First-principles data

Calculations on LaBiTe (No. 129) with r2SCAN+rVV10 yield an energy of formation of -1.4 eV per atom. Calculations on MgInF6 (No. 225) with DFT (r2SCAN) yield a colour CIELAB (L*) of 3, a colour CIELAB (a*) of 0.00, a colour CIELAB (b*) of -8 and a colour CIELAB (C*) of 8. Calculations on cubic antiperovskite Ca3SnO with r2SCAN + spin-orbit coupling (remark: The undoped crystal's own electrons and holes change the coefficient by 10 μV/K or more up to 10¹⁸ per cm³ at 300 K, up to 10¹⁹ at 600 K and up to 10¹⁹ at 900 K, and the second set's often at heavier doping and lower temperature too. Those values hang on the gap, and on giving electrons and holes the same relaxation time. r2SCAN usually makes a gap too narrow. HSE06 gives these bands a gap of 0.23 eV) yield a undoped conductivity over relaxation time (300 K) of 0.64 ×10¹⁸ per Ω m s, a undoped conductivity over relaxation time (600 K) of 2.0 ×10¹⁸ per Ω m s and a undoped conductivity over relaxation time (900 K) of 3.9 ×10¹⁸ per Ω m s. With DFT (r2SCAN), we obtain for Ru2GeSi (No. 225) a volume of 13 Å³ per atom. Calculations on Ca2CoGa4Ge2 (No. 139) with DFT (r2SCAN) yield a bulk modulus of 71 GPa. With r2SCAN+rVV10 shifted to the HSE06 gap, we obtain for C9H13N3O3 (No. 2) a refractive index at 589 nm (at 51° from a) of 1.55, a refractive index at 589 nm (at 37° from c) of 1.78 and a refractive index at 589 nm (at 42° from a) of 1.85. Calculations on Zr2RhGa2 (No. 127) with DFT (r2SCAN) yield an interband ε2 (0.5 eV) of 34, an interband ε2 (0.75 eV) of 30, an interband ε2 (1 eV) of 28, an interband ε2 (1.25 eV) of 28, an interband ε2 (1.5 eV) of 21 and an interband ε2 (2 eV) of 21. With r2SCAN+rVV10, we obtain for InHf2Te4 (P2/m) an elastic constant (C44) of 20.4 GPa, an elastic constant (C55) of 21.2 GPa, an elastic constant (C66) of 31.3 GPa, an elastic constant (C15) of -10.4 GPa, an elastic constant (C25) of 9.3 GPa and an elastic constant (C35) of -1.6 GPa. With DFT (r2SCAN), we obtain for La4Y11S22 (No. 12) an electrons per atom (filled shells, La 5d) of 1.8, an electrons per atom (filled shells, La 4f) of 0.2, a band centre from the Fermi level (filled shells, La 4f) of -3.35 eV, an electrons per atom (filled shells, Y 4d) of 1.7, an electrons per atom (filled shells, S 3p) of 4.7 and a band centre from the Fermi level (filled shells, S 3p) of -3.90 eV. With DFT (r2SCAN), we obtain for AgBi(SO4)2 (R-3) an elastic constant (C11) of 75.3 GPa, an elastic constant (C12) of 50.8 GPa, an elastic constant (C13) of 34.2 GPa, an elastic constant (C33) of 46.5 GPa, an elastic constant (C44) of 29.1 GPa and an elastic constant (C14) of 1.6 GPa. With DFT (r2SCAN), we obtain for Ba3MoO6 (No. 148) a vibrational free energy (50 K) of 51 meV/atom, a vibrational free energy (100 K) of 48 meV/atom, a vibrational free energy (200 K) of 33 meV/atom, a vibrational free energy (298 K) of 10 meV/atom, a vibrational free energy (600 K) of -100 meV/atom and a vibrational free energy (1000 K) of -303 meV/atom. Calculations on NbVO5 (No. 129) with r2SCAN shifted to the HSE06 gap yield an onset of direct absorption at 1 per μm of 3.94 eV, a theoretical onset above band gap of 0.86 eV, an onset of direct absorption at 10 per μm of 4.53 eV, a direct absorption at 589 nm of 0.00 per μm and an efficiency of an ideal solar cell 0.5 μm thick by direct absorption of 1.2 %. Calculations on GdCuSnSe2S (Cmcm) with DFT (r2SCAN) yield a mean Bader charge (Gd) of 1.82 e, a mean Bader charge (Cu) of 0.34 e, a mean Bader charge (Sn) of 1.08 e, a mean Bader charge (Se) of -1.04 e and a mean Bader charge (S) of -1.16 e. With DFT (r2SCAN), we obtain for V2Fe2PtNi3 (No. 107) a volume of 12 Å³ per atom. With DFT (r2SCAN), we obtain for LaRuRhGa2 (No. 119) a quadrupole coupling size (Ga) of 10.9 MHz and a highest NQR line (Ga) of 5.74 MHz. With DFT (r2SCAN), we obtain for YAlSi2 (P-3m1) (remark: metallic, and in good metals electrons carry most of the heat) an electronic thermal conductivity by Wiedemann Franz at 300 K of 29 W/(m K), a bulk over shear modulus of 2.06, a longitudinal sound speed of 6.19 km/s, a transverse sound speed of 3.36 km/s, a mean sound speed of 3.75 km/s, a Debye temperature of 414 K and a minimum lattice thermal conductivity of 0.99 W/(m K). With PET-OMat-S (machine-learned potential), we obtain for BaAuSn (No. 62) a lowest optical phonon at the zone centre (negative if imaginary) of 34.68 cm⁻¹. Calculations on CrIr5 (No. 189) with PET-OMat-S (machine-learned potential) yield an elastic constant C44 of 119.3 GPa, a Poisson's ratio (Hill average) of 0.299, a longitudinal speed of sound in a polycrystal of 5.160 km/s, a transverse speed of sound in a polycrystal of 2.761 km/s and an elastic Debye temperature of 380.6 K. With DFT (r2SCAN), we obtain for AgCuAl2Se4 (No. 121) (at T = 300 K) a frequency below which heat is carried (50%) of 33 cm-1 and a frequency below which heat is carried (90%) of 126 cm-1. With r2SCAN+rVV10 with HSE06 band edges, we obtain for a Te antisite on the Cd site (TeCd) in CdZn2Te3 (No. 9) a zero phonon line (hole capture at charge -1) of 1.35 eV, a relaxation energy (hole capture at charge -1) of 0.65 eV, a mean phonon energy (hole capture at charge -1) of 9 meV, a lower bound on the Huang Rhys factor (hole capture at charge -1) of 70.8, a classical barrier to nonradiative capture (hole capture at charge -1) of 0.18 eV and an emission peak if radiative (hole capture at charge -1) of 0.69 eV. Calculations on crystalline Ru3W on amorphous HfO2 with DFT (r2SCAN) (remark: a learned potential made the glass) yield a work function of the parted electrode of 4.861 eV and a unrelaxed work of separation of 2.036 J/m². Calculations on HfMo2Se5Te (Cm) with r2SCAN+SOC yield a density of states within about 0.2 eV of the Fermi level of 0.215 states/eV per atom. Calculations on Sn2NbTe4 (No. 12) with DFT (r2SCAN) yield an energy of formation of -0.2 eV per atom. With r2SCAN+rVV10, we obtain for Ba5TeS4 (I4/m) a net moment of 0.0 μB per atom.